The point defect Ni_In in CaIn₂O₄ (Fd3̄m) (in the growth regime where the defect forms most readily) was studied in r2SCAN with HSE06 band edges, where its defect formation energy of the +1 charge state for EF at the valence band edge equals -0.86 eV, its defect formation energy of the 0 charge state for EF at the valence band edge equals 0.98 eV and its defect formation energy of the -1 charge state for EF at the valence band edge equals 3.30 eV.

A samarium dopant on an indium site in In₃AlO₆ (R3̄) (under the most favorable growth conditions for the defect) was studied in r2SCAN with HSE06 band edges, where its defect formation energy of the 0 charge state for EF at the valence band edge equals 0.92 eV.

The point defect v_Te in GaAlTe₃ (Cc) (4a site (0.4, 0.08, 0.65), most favorable growth conditions for the defect) was studied in r2SCAN+rVV10 with HSE06 band edges (remark: further charges may be stable), where its defect formation energy of the +2 charge state for EF at the valence band edge equals 1.83 eV, its defect formation energy of the +1 charge state for EF at the valence band edge equals 2.30 eV, its defect formation energy of the 0 charge state for EF at the valence band edge equals 1.40 eV, its defect formation energy of the -1 charge state for EF at the valence band edge equals 2.76 eV and its defect formation energy of the -2 charge state for EF at the valence band edge equals 4.34 eV.

Within r2SCAN+rVV10 with HSE06 band edges, the point defect N_S in Mg₄TeSe₂S (P4̄m2) (in the growth regime where the defect forms most readily) (remark: further charges may be stable) is found to have a defect formation energy of the 0 charge state for EF at the valence band edge of 1.89 eV and a defect formation energy of the -1 charge state for EF at the valence band edge of 2.51 eV.

The point defect N_O in Li₅ReO₆ (C2/m) (4i site, fractional coordinates 0.27, 0, 0.73, growth regime where this defect forms most readily) was studied in r2SCAN with HSE06 band edges, where its defect formation energy of the +3 charge state for EF at the valence band edge equals -2.98 eV, its defect formation energy of the +2 charge state for EF at the valence band edge equals -1.21 eV, its defect formation energy of the 0 charge state for EF at the valence band edge equals 2.86 eV and its defect formation energy of the -1 charge state for EF at the valence band edge equals 4.59 eV.

The point defect Tl_Cu in TlCuThSe₃ (Cmcm) (in the growth regime where the defect forms most readily) was studied in r2SCAN+rVV10 with HSE06 band edges (remark: further charges may be stable), where its defect formation energy of the -4 charge state for EF at the valence band edge equals 10.02 eV.

Within r2SCAN with HSE06 band edges, the point defect Ni_Zr in Sr₂Zr₃O₈ (C2/m) (Wyckoff position 4h (0, 0.26, 0.5), at the chemical potential limit most favourable to the defect) (remark: further charges may be stable) is found to have a defect formation energy of the -1 charge state for EF at the valence band edge of 3.87 eV and a defect formation energy of the -2 charge state for EF at the valence band edge of 6.41 eV.

The point defect v_Sn in Ba₅SnTe₆ (C2/m) (in the growth regime where the defect forms most readily) was studied in r2SCAN+rVV10 with HSE06 band edges, where its defect formation energy of the +4 charge state for EF at the valence band edge equals 1.03 eV, its defect formation energy of the +3 charge state for EF at the valence band edge equals 1.14 eV, its defect formation energy of the +2 charge state for EF at the valence band edge equals 1.29 eV and its defect formation energy of the -2 charge state for EF at the valence band edge equals 3.09 eV.

O on Sb's site in Ga4GeSb2Te (I-42m) (in the growth that favours it most) was studied in r2SCAN+rVV10 with HSE06 band edges, where its defect formation energy of the +1 charge state for EF at the valence band edge equals 2.17 eV, its defect formation energy of the -1 charge state for EF at the valence band edge equals 2.76 eV, its defect formation energy of the -2 charge state for EF at the valence band edge equals 4.19 eV and its defect formation energy of the -3 charge state for EF at the valence band edge equals 5.04 eV.

The point defect N_Ge in La₂GeI₂ (R3̄m) (in the growth regime where the defect forms most readily) was studied in r2SCAN+rVV10 with HSE06 band edges, where its defect formation energy of the +1 charge state for EF at the valence band edge equals 0.91 eV and its defect formation energy of the 0 charge state for EF at the valence band edge equals 1.60 eV.

Within r2SCAN with HSE06 band edges, the point defect Zn_Pd in Sr₃ZnPdO₆ (R3̄c) (in the growth regime where the defect forms most readily) is found to have a defect formation energy of the -2 charge state for EF at the valence band edge of 5.24 eV.

The point defect v_Y in Y₂ScInS₆ (R3) (3a site (0, 0, 0.5), most favorable growth conditions for the defect) was studied in r2SCAN with HSE06 band edges (remark: further charges may be stable), where its defect formation energy of the +3 charge state for EF at the valence band edge equals 0.22 eV, its defect formation energy of the +2 charge state for EF at the valence band edge equals 0.92 eV, its defect formation energy of the +1 charge state for EF at the valence band edge equals 1.52 eV, its defect formation energy of the 0 charge state for EF at the valence band edge equals 3.48 eV, its defect formation energy of the -1 charge state for EF at the valence band edge equals 4.29 eV and its defect formation energy of the -3 charge state for EF at the valence band edge equals 6.52 eV.

Within r2SCAN+rVV10 with HSE06 band edges, the point defect Snᵢ in Sn(IO₃)₄ (P1̄) (atomic chemical potentials pinned by the products of host decomposition) (remark: further charges may be stable) is found to have a defect formation energy of the +4 charge state for EF at the valence band edge of -2.69 eV, a defect formation energy of the +1 charge state for EF at the valence band edge of 4.19 eV and a defect formation energy of the 0 charge state for EF at the valence band edge of 5.51 eV.

The point defect v_O in C₁₈H₆F₆N₂O₄ (P2₁/c) (position 4e, fractional coordinates 0.18, 0.66, 0.31, with the crystal's decomposition phases as atomic reservoirs) was studied in r2SCAN+rVV10 with HSE06 band edges, where its defect formation energy of the 0 charge state for EF at the valence band edge equals 1.06 eV, its defect formation energy of the -1 charge state for EF at the valence band edge equals 3.72 eV and its defect formation energy of the -2 charge state for EF at the valence band edge equals 7.71 eV.

Within r2SCAN+rVV10 with HSE06 band edges, the point defect v_Se in Te₃SeO₈ (P1̄) (in the growth regime where the defect forms most readily) (remark: further charges may be stable; From another starting structure this defect rearranged the whole cell, so a lower form exists, its energies are upper limits, and its levels may be wrong) is found to have a defect formation energy of the +1 charge state for EF at the valence band edge of 3.07 eV, a defect formation energy of the 0 charge state for EF at the valence band edge of 3.72 eV, a defect formation energy of the -1 charge state for EF at the valence band edge of 5.41 eV, a defect formation energy of the -2 charge state for EF at the valence band edge of 6.97 eV and a defect formation energy of the -4 charge state for EF at the valence band edge of 10.56 eV.

Within r2SCAN+rVV10 with HSE06 band edges, the point defect Te_As in Ba₂GeAs₂ (P2₁/c) (Wyckoff position 4e (0.24, 0.1, 0.67), at the chemical potential limit most favorable to the defect) is found to have a defect formation energy of the +1 charge state for EF at the valence band edge of 0.76 eV and a defect formation energy of the -1 charge state for EF at the valence band edge of 2.25 eV.